{"formula": "MnFePtCo9", "sg": "P3m1", "xc": "PET-OMat-S (machine-learned potential)", "volume of the unit cell (Z = 1) [Å³]": 138.6}
{"formula": "monoclinic Mo5WN6", "sg": "#12", "xc": "PBEsol", "volume of the unit cell [Å³]": 235.4, "number of formula units Z": 2}
{"formula": "tetragonal Ag8Au", "sg": "#139", "xc": "EAM (force field)", "volume of the conventional unit cell (18 atoms) [Å³]": 306.0}
{"formula": "SiAsH", "sg": "Pm", "xc": "r2SCAN+rVV10", "cell volume (6 atoms) [Å³]": 104.1}
{"formula": "tetragonal Al2CoCu", "sg": "#123", "xc": "MACE-MPA-0 (machine-learned potential)", "unit-cell volume [Å³]": 49.09, "number of atoms in the cell": 4, "volume per atom [Å³]": 12.27}
{"formula": "trigonal Al5ScN6", "sg": "#156", "xc": "PBEsol", "volume of the conventional unit cell [Å³]": 132.5, "number of formula units Z": 1}
{"formula": "cubic LuLiC", "sg": "#216", "xc": "r2SCAN", "volume of the conventional unit cell (12 atoms) [Å³]": 168.8, "volume per atom [Å³]": 14.06}
{"formula": "Sc3Ta3Cd2", "sg": "P-4m2", "xc": "PBE", "conventional cell volume [Å³]": 161.6, "number of atoms in the cell": 8}
{"formula": "monoclinic AuPS2", "sg": "#6", "xc": "SevenNet-l3i5+D3(BJ) (machine-learned potential)", "remark": "doubtful: it relaxed to a cell whose proportions differ from the given one's by over 8%", "cell volume V [Å³]": 81.13, "number of atoms in the cell": 4}
{"formula": "rhombohedral SrSiF", "sg": "#166", "xc": "HSEsol", "cell volume (hexagonal axes, Z = 6) [Å³]": 352.2}
{"formula": "trigonal PtNiSb2", "sg": "#164", "xc": "LDA", "unit cell volume (Z = 1) [Å³]": 73.45}
{"formula": "tetragonal GaAgSe2", "sg": "#115", "xc": "r2SCAN", "unit cell volume [Å³]": 99.26, "number of formula units Z": 1}